{"compound": "rhombohedral CuSbTe2 (copper antimony ditelluride)", "space_group": "R-3m, no. 166", "method": "r2SCAN", "density ρ [g/cm³]": 6.34, "cohesive energy of the solid [eV atom⁻¹]": 2.82}